Simulation summary

Crystal  Space group  Theory  Result
SrCl₂ (strontium dichloride)  Pnnm  GGA-PBEsol  cell volume (Z = 2) 195.0 Å³; volume per atom 32.51 Å³
strontium titanium oxide Sr₅Ti₅O₁₃  P4/m  r²SCAN  unit cell volume 297.6 Å³; number of atoms in the cell 23